Simulation summary

- CoPt2Al2 [Imm2]: PET-OMat-S (machine-learned potential) volume of the conventional unit cell 141.1 Å³, number of formula units Z 2
- LaAgSb2 [P4/nmm, #129]: PBE volume of the unit cell 218.4 Å³, number of formula units Z 2
- Te [R-3, #148]: r2SCAN+rVV10 unit cell volume (hexagonal axes, 18 atoms) 623.2 Å³, volume per atom 34.62 Å³
- AgCr2S4 [P2/m]: r2SCAN volume of the conventional unit cell (7 atoms) 129.9 Å³
- AuZn5 [P-62m, #189]: r2SCAN+SOC unit cell volume 86.74 Å³, number of formula units Z 1
- Mg2Sn2P3As [C2, #5]: HSE06 conventional cell volume (16 atoms) 409.2 Å³, volume per atom 25.58 Å³
- Bi2Pd [I4/mmm, #139]: PET-OMat-S (machine-learned potential) cell volume V 154.1 Å³, number of atoms in the cell 6
- In4PAsSb2 [Aem2, #39]: r2SCAN unit cell volume 988.7 Å³, number of atoms in the cell 32
- KCu2I3 [Cmcm]: r2SCAN+rVV10 volume of the unit cell 765.4 Å³, number of atoms in the cell 24, volume per atom 31.89 Å³
- SnHg3Se2Te2 [C2/m, #12]: MACE-MPA-0 (machine-learned potential) unit cell volume 466.5 Å³, number of atoms in the cell 16
- CrHfN [P4/nmm, #129]: r2SCAN volume of the unit cell 73.14 Å³, number of formula units Z 2
- YIn3N4 [Pm-3m, #221]: PET-OMAD-S (machine-learned potential) unit cell volume 104.9 Å³, number of atoms in the cell 8